{"formula": "Mg4PdAg2", "sg": "R-3m", "xc": "mBEEF", "density of states within about 0.4 eV of the Fermi level [states/eV per atom]": 0.317}
{"formula": "BaMgAu2", "sg": "R-3m", "xc": "DFT-r2SCAN", "unscreened plasma energy of free electrons [eV]": 4.87, "least unscreened plasma energy over polarisations [eV]": 3.46, "lowest plasmon [eV]": 7.32, "plasmonic quality −ε1/ε2 at 633 nm": 0.44, "sunlight absorbed by an opaque piece [%]": 39, "daylight through a 10 nm film [%]": 42}
{"formula": "Nb8Sn3AuC4", "sg": "Imm2", "xc": "DFT-r2SCAN", "lattice constant a [Å]": 3.223, "lattice constant b [Å]": 27.94, "lattice constant c [Å]": 5.568, "density [g/cm³]": 8.907, "mean distance to the nearest neighbour [Å]": 2.379, "shortest distance from C to its first shell of neighbours [Å]": 2.171}
{"formula": "amorphous Si25Sb15Se60", "xc": "r2SCAN+rVV10", "remark": "a learned potential made the glass", "harmonic heat capacity (500 K) [J/(g K)]": 0.331, "harmonic heat capacity (600 K) [J/(g K)]": 0.334}
{"formula": "Ta3Cr8Al", "sg": "P3m1", "xc": "DFT-r2SCAN", "mean Bader charge (Ta) [e]": 0.68, "mean Bader charge (Cr) [e]": -0.38, "mean Bader charge (Al) [e]": 1.01}
{"formula": "Ho2Si4CN6", "sg": "P21/c", "xc": "DFT-r2SCAN", "mean Bader basin volume (Ho) [Å³]": 14.0, "mean Bader basin volume (Si) [Å³]": 3.4, "mean Bader basin volume (C) [Å³]": 17.1, "mean Bader basin volume (N) [Å³]": 15.3}
{"formula": "BaGa2Al4", "case": "(110) film, film thickness ~9 Å, plane indexed on the ordered lattice", "xc": "MS-B86bl", "remark": "doubtful", "density of states within about 0.2 eV of the Fermi level [states/eV per atom]": 0.349}
{"formula": "Ba4Zr3O10", "sg": "I4/mmm", "xc": "G0W0 with the Bethe-Salpeter equation (from r2SCAN)", "energy of the lowest direct exciton by G0W0 and the Bethe-Salpeter equation [eV]": 5.09, "theoretical binding energy of the exciton that the optical gap counts [eV]": 0.36}
{"formula": "BaRu2C2", "sg": "Fddd", "xc": "DFT-r2SCAN", "energy of formation [eV/atom]": 0.04}
{"formula": "La2RhAu", "sg": "Amm2", "xc": "DFT-r2SCAN", "field gradient Vzz (Rh) [×10²¹ V/m²]": -7.89, "field gradient's asymmetry (Rh)": 0.87}
{"formula": "chalcopyrite CuGaSe2", "sg": "I-42d", "measured": "density = 5.56 g/cm³ (chalcopyrite), cohesive energy = 3.456 eV per atom (heat of atomization)", "xc": "DFT-r2SCAN", "density [g/cm³]": 5.54, "energy above competing phases [meV/atom]": -42, "cohesive energy [eV/atom]": 3.52}
{"formula": "NiIrF6", "sg": "P-31c", "xc": "r2SCAN+U", "mean electron mass [m_e]": 15.00}
{"formula": "Ti3MoGa4", "sg": "Pmn21", "xc": "DFT-r2SCAN", "plasma frequency [eV]": 2.32, "rms Fermi velocity [×10⁵ m/s]": 2.40, "resistivity times mean free path [×10⁻¹⁶ Ω m²]": 23.2, "lowest plasma frequency [eV]": 2.18, "highest plasma frequency [eV]": 2.52, "resistivity times mean free path along best axis [×10⁻¹⁶ Ω m²]": 20.6}
{"formula": "Sc8Hf2N9", "sg": "P-1", "xc": "DFT-r2SCAN", "bulk modulus [GPa]": 202}
{"formula": "SrLaAg2Ga2", "sg": "P-3m1", "case": "uniaxially strained by +2.4% along [11-20]", "xc": "HSE12", "theoretical band gap [eV]": 0.00}
{"formula": "Li2CaGe", "sg": "Fm-3m", "xc": "DFT-r2SCAN", "shear modulus (Hill average) [GPa]": 30.33, "Young's modulus (Hill average) [GPa]": 73.05, "elastic constant C11 [GPa]": 73.83, "elastic constant C12 [GPa]": 24.79, "elastic constant C44 [GPa]": 34.97, "Poisson's ratio (Hill average)": 0.204}